NaBeAs (space group P6_3/mmc) was studied in r2SCAN+rVV10, where its calculated density equals 3.23 g/cm3, its decomposition energy (negative if stable) equals -116 meV/atom and its E_coh per atom equals 3.23 eV/atom. As measured, NaBeAs (P63/mmc) has a density of 3.16 g/cm³ (Ni2In type, directly measured density).
Within r2SCAN+rVV10, amorphous (Al2O3)0.285(HfO2)0.54(Nb2O5)0.175 (remark: a learned potential made the glass) is found to have a mass density (ρ) of 6.20 g/cm3.
MgNb35N18 (space group Cm) was studied in r2SCAN, where its calculated density equals 8.06 g/cm3, its decomposition energy (negative if stable) equals 16 meV/atom, its E_coh per atom equals 6.83 eV/atom and its total density of states (TDOS) at EF equals 0.36 per eV per atom.
Ca3ScAlSb4 (space group P2_1) was studied in r2SCAN, where its calculated density equals 4.17 g/cm3, its decomposition energy (negative if stable) equals 124 meV/atom and its E_coh per atom equals 3.59 eV/atom.
Within r2SCAN+rVV10, amorphous (SiO2)0.93(P2O5)0.07 (remark: a learned potential made the glass; the cells have voids) is found to have a mass density (ρ) of 2.22 g/cm3.
Y2Co2Te (space group P-6m2) was studied in PBEsol, where its calculated density equals 6.682 g/cm3, its average nearest-neighbor distance equals 2.687 angstrom, its lattice constant a equals 3.914 angstrom, its unit-cell edge length c equals 7.931 angstrom and its ⟨d⟩ from the Co site to its 3 NNs equals 2.260 angstrom.
amorphous (In2O3)0.299(ZnO)0.429(SnO2)0.273 was studied in r2SCAN+rVV10 (remark: a learned potential made the glass), where its mass density (ρ) equals 6.506 g/cm3, its Young's modulus equals 110.442 GPa, its average cation coordination number equals 5.213, its mean bond length ⟨d⟩ equals 2.092 angstrom and its ΔE_form equals -1.718 eV/atom.
Within r2SCAN, KBaBi (space group F-43m) is found to have a calculated density of 4.36 g/cm3, a decomposition energy (negative if stable) of 45 meV/atom and an E_coh per atom of 2.61 eV/atom.
Within r2SCAN, Pb2V3O8 (space group C2/m) is found to have a calculated density of 6.621 g/cm3, an average nearest-neighbor distance of 1.940 angstrom, a lattice constant a of 12.28 angstrom, a lattice parameter b of 6.097 angstrom, a unit-cell edge length c of 4.965 angstrom and a β angle of the conventional unit cell of 110.3 deg.
ScNiBC (space group P4/nmm) was studied in PBEsol, where its calculated density equals 5.04 g/cm3, its decomposition energy (negative if stable) equals 9 meV/atom and its total density of states (TDOS) at EF equals 0.20 per eV per atom.
Within r2SCAN, Sn4SSeTe2 (space group R3m) is found to have a calculated density of 5.915 g/cm3, an average nearest-neighbor distance of 2.946 angstrom, a lattice constant a of 4.333 angstrom, a unit-cell edge length c of 43.57 angstrom and a ⟨d⟩ from the Sn site to its 6 NNs of 3.101 angstrom.
MgZnS2 (space group Pmn21) was studied in r2SCAN+rVV10, where its calculated density equals 3.06 g/cm3, its decomposition energy (negative if stable) equals 42 meV/atom and its E_coh per atom equals 3.71 eV/atom.